First-principles data

| compound | space group | method | colour CIELAB (L*) | colour CIELAB (a*) | colour CIELAB (b*) | colour CIELAB (C*) |
|---|---|---|---|---|---|---|
| DyRu2SiC | Cmcm | r²SCAN | 75 | -2 | 3 | 3 |
| tetragonal AlLaPt₂Si | P4/nmm | r²SCAN | 74 | 1 | 9 | 9 |
| tetragonal Cu₂Ge₄HfTa | P4mm | r²SCAN | 80 | 0.00 | 4 | 4 |
| hexagonal Al₂Pd₃ | P6₃/mmc | r²SCAN | 83 | -1 | 3 | 3 |
| WMo3 | Fm-3m | r²SCAN | 80 | 2 | -2 | 3 |
| La2Cu3AgGe4 | P-4m2 | r²SCAN | 77 | -1 | 1 | 1 |
| Ti2AlSi2 | P4/mbm | r²SCAN | 78 | -1 | 2 | 3 |
| orthorhombic B₂CrFe₃ | Fmm2 | r²SCAN | 81 | -1 | 1 | 2 |